DFT results

## YbI₂ (P-3m1, No. 164), CB electrons
HSE06 with spin–orbit coupling results
highest power factor over relaxation time (300 K): 16 ×10¹⁰ W/(m K² s)
highest power factor over relaxation time (600 K): 47 ×10¹⁰ W/(m K² s)
highest power factor over relaxation time (900 K): 78 ×10¹⁰ W/(m K² s)

## KReF₈ (P4/nmm, No. 129)
r²SCAN results
field gradient Vzz (K): 1.15 ×10²¹ V/m²
field gradient's asymmetry (K): 0.00
quadrupole coupling size (K): 1.67 MHz
highest NQR line (K): 0.836 MHz
field gradient Vzz (Re): 23.3 ×10²¹ V/m²
field gradient's asymmetry (Re): 0.00

## Mg5Rh4Pt (P4/mmm)
r²SCAN results
resistivity times mean free path along worst axis: 18.0 ×10⁻¹⁶ Ω m²

## LaMg₄Pd (Pmma, No. 51)
r²SCAN results
colour CIELAB (L*): 85
colour CIELAB (a*): 0.00
colour CIELAB (b*): 2
colour CIELAB (C*): 2

## Ca₂Rh₃As₂ (C2/m, No. 12)
r²SCAN results
width of hyperbolic range: 0.00 eV
mean interband ε2 from 800 to 2500 nm: 33

## TcH₃C₂O₂Cl₂ (P-1, No. 2)
r2SCAN+rVV10 and HSE06 results
electronic permittivity: 3.45
ionic permittivity: 1.16
refractive index: 1.86
birefringence: 0.256
reflectance below the gap: 0.090
electronic polarisability: 14.4 Å³ per formula unit

## cubic Laves phase EuAl₂
r²SCAN results
colour CIELAB (L*): 79
colour CIELAB (a*): 1
colour CIELAB (b*): -2
colour CIELAB (C*): 2

## GeSi₄H₂Br (C2/m, No. 12)
HSE06 results
computed band gap: 1.93 eV

## Ag2In2TeS3 (C2)
r2SCAN and r2SCAN+rVV10 results
remark: signs depend on the cell's orientation
ions' part of the Pockels coefficient (r43): -1.38 pm/V
ions' part of the Pockels coefficient (r32): -1.34 pm/V
ions' part of the Pockels coefficient (r41): -1.18 pm/V
ions' part of the Pockels coefficient (r63): -1.03 pm/V
ions' part of the Pockels coefficient (r52): -0.97 pm/V
ions' part of the Pockels coefficient (r12): 1.64 pm/V

## TiAgAl2 (P4mm)
PBEsol results
elastic constant C13: 101.5 GPa
elastic constant C33: 109.4 GPa
elastic constant C44: 76.96 GPa
Poisson's ratio (Hill average): 0.354
longitudinal speed of sound in a polycrystal: 5.332 km/s
transverse speed of sound in a polycrystal: 2.534 km/s

## InAl2 (P-3m1)
WC results
density of states within about 0.2 eV of the Fermi level: 0.426 states/eV per atom
mean Fermi velocity: 12.98 10⁵ m/s
shear modulus (Hill average): 6.85 GPa
Young's modulus (Hill average): 19.78 GPa
elastic constant C11: 84.45 GPa
elastic constant C12: 58.22 GPa

## ordered Mg₀.₅Zn₀.₅S (Pna2₁, No. 33)
r²SCAN results
energy above hull: 23 meV/atom
cohesive energy: 3.58 eV/atom
density: 3.02 g/cm³